vdW-DF-cx gives triclinic Zn5Te2SSe2 (P1, triclinic) (P1 atomic arrangement with 39% mixed pairs) (remark: doubtful: it includes the strain energy of another functional's geometry) an energy measured from that of the P1 ordering with an unlike-pair fraction of 67% of 1.358 meV atom⁻¹.